## V-Al-W compound VAl2W3 (P4/mmm)
AM05 results
cell volume V (Z = 1): 88.18 Å³
volume per atom: 14.70 Å³

## Cr-Rh-Co-Ni compound Cr2Rh2CoNi (Pm)
PBEsol results
cell volume V (6 atoms): 69.52 Å³
volume per atom: 11.59 Å³